calcium metavanadate (space group C2/m, no. 12)
functional: r²SCAN
remark: with a line 91% as strong at 137 cm⁻¹
position of the strongest Raman peak between 120 and 400 cm⁻¹: 162 cm-1